Computed values

Ba2NCl in R-3m was studied in r2SCAN+rVV10, where its vibrational entropy (50 K) equals 24.0 J/(mol K), its vibrational entropy (100 K) equals 64.8 J/(mol K), its vibrational entropy (200 K) equals 122.4 J/(mol K), its vibrational entropy (298 K) equals 159.6 J/(mol K), its vibrational entropy (600 K) equals 227.6 J/(mol K) and its vibrational entropy (1000 K) equals 278.0 J/(mol K). Within r2SCAN, the Ba-Sc-Mg-Pt compound BaScMgPt2 in I-4m2, tetragonal is found to have an energy above hull of 42 meV/atom, a cohesive energy of 4.76 eV/atom, a states at Fermi level of 0.44 per eV per atom, an unenhanced Sommerfeld coefficient of 5.25 mJ/(mol K²), a density of 8.44 g/cm³ and a formation energy with spin-orbit coupling of -0.909 eV/atom. Ba3V2O8 (barium orthovanadate) in R-3m, rhombohedral was studied in r2SCAN, harmonic, at constant volume, where its harmonic heat capacity at 298 K by r2SCAN equals 254 J/(mol K). the Pt-In compound Pt3In2 in P63/mmc, hexagonal was studied in r2SCAN, where its isochoric heat capacity (50 K) equals 57.5 J/(mol K), its isochoric heat capacity (100 K) equals 98.0 J/(mol K), its isochoric heat capacity (200 K) equals 117.0 J/(mol K), its isochoric heat capacity (298 K) equals 121.0 J/(mol K), its isochoric heat capacity (600 K) equals 124.0 J/(mol K) and its isochoric heat capacity (1000 K) equals 124.5 J/(mol K).